Calculated properties

crystal, space group, functional, remark, result
Li3Al2Bi2, "C2/m, no. 12", DFT (PBEsol), -, unit cell volume (14 atoms) 320.3 Å³
GaAl3As2PBi, Cm, r2SCAN meta-GGA, -, unit cell volume 388.2 Å³; number of atoms in the cell 16
Cs2YScTe4, P-3m1, SevenNet-l3i5 (machine-learned potential), -, unit cell volume (8 atoms) 310.5 Å³
Ge2N2O, "Cmc21, no. 36", MACE-MPA-0+D3(BJ) (machine-learned potential), -, unit cell volume 275.5 Å³; number of formula units Z 4
Ca3Ti3Cu4, Amm2, r2SCAN meta-GGA, -, unit cell volume 878.8 Å³; number of atoms in the cell 40
Ti2Rh2AsP, "P-4m2, no. 115", PET-OMAD-S (machine-learned potential), -, unit cell volume 95.67 Å³; number of formula units Z 1
Ta3In, Cmmm, r2SCAN meta-GGA, -, unit cell volume (Z = 2) 150.6 Å³; volume per atom 18.82 Å³
TiHf2TaO8, C222, DFT (PBEsol), not the ground state, unit cell volume (Z = 2) 314.7 Å³; volume per atom 13.11 Å³
CuBeP, P4/nmm, r2SCAN meta-GGA, -, unit cell volume (6 atoms) 73.38 Å³
Hf2GaC, "R-3m, no. 166", PET-OMat-S (machine-learned potential), -, unit cell volume (hexagonal axes) 196.9 Å³; number of atoms in the cell 12
Fr2Rb2Cu3AgTe4, Cm, PET-MAD-S 1.6 (machine-learned potential), -, unit cell volume 813.0 Å³; number of formula units Z 2
Ti4VNi3, P4/mmm, r2SCAN meta-GGA, -, unit cell volume (Z = 1) 111.3 Å³; volume per atom 13.91 Å³
Ta2Mo2CN, I-4m2, DFT (PBE), -, unit cell volume (Z = 2) 155.0 Å³; volume per atom 12.92 Å³
AgLiAl2Te4, I-4, PET-OMat-S (machine-learned potential), -, unit cell volume 495.9 Å³; number of atoms in the cell 16; volume per atom 30.99 Å³
TiCuZnAl, "Pmmm, no. 47", PET-OMat-S (machine-learned potential), -, unit cell volume 58.21 Å³; number of formula units Z 1; volume per atom 14.55 Å³
alpha-GeTe, R3m, WC, -, "unit cell volume (hexagonal axes, 6 atoms) 156.9 Å³"
Li8LaSi4, "I4/mmm, no. 139", DFT (PBE), -, unit cell volume 426.1 Å³; number of formula units Z 2
LiBiTe2, "R-3m, no. 166", r2SCAN+rVV10, -, "unit cell volume (hexagonal axes, Z = 3) 351.4 Å³"
W2CoGe, "P4/nmm, no. 129", r2SCAN meta-GGA, -, unit cell volume (8 atoms) 116.9 Å³; volume per atom 14.61 Å³
Fe4Cl13, P-1, r2SCAN+rVV10, -, unit cell volume 418.2 Å³; number of atoms in the cell 17; volume per atom 24.60 Å³
CaY2Te2Se2, "P2/m, no. 10", PET-OMat-S (machine-learned potential), -, unit cell volume 224.6 Å³; number of formula units Z 1
In2MoO6, "P42/mnm, no. 136", HSE06 hybrid DFT, -, unit cell volume (Z = 2) 219.6 Å³; volume per atom 12.20 Å³
Pd3Bi2CuSn2, "Pmm2, no. 25", DFT (PBEsol), -, unit cell volume (8 atoms) 165.3 Å³
SrFe(PO4)F2, P21/c, r2SCAN+U, -, unit cell volume 437.8 Å³; number of formula units Z 4
Mn2Co3Pt4Ni3, "P2/m, no. 10", DFT (PBEsol), -, unit cell volume 149.5 Å³; number of atoms in the cell 12
SrSiS3, "Pm-3m, no. 221", DFT (PBEsol), -, unit cell volume (5 atoms) 98.36 Å³
Co2PdAl3, "P4/mmm, no. 123", r2SCAN+rVV10, -, unit cell volume (Z = 1) 73.10 Å³
TlBiTe2 (thallium bismuth telluride), "R-3m, no. 166", SevenNet-0 (machine-learned potential), -, "unit cell volume (hexagonal axes, 12 atoms) 436.2 Å³; volume per atom 36.35 Å³"
MgSiN2, Pmc21, r2SCAN meta-GGA, -, unit cell volume (Z = 2) 84.40 Å³
LiLaI2, "P3m1, no. 156", r2SCAN+rVV10, -, unit cell volume (4 atoms) 126.9 Å³
TiVMoIr, "F-43m, no. 216", TPSS, -, unit cell volume (16 atoms) 230.6 Å³
K2InYI6, R3, r2SCAN meta-GGA, -, "unit cell volume (hexagonal axes, Z = 3) 1414 Å³"